Simulation summary

- Sc₂O₂S (space group P6₃/mmc, #194): a thermal average over PBEsol's bands (fitted to HSE06's, with spin-orbit coupling) holes' conductivity mass on HSE06's bands 1.040 mₑ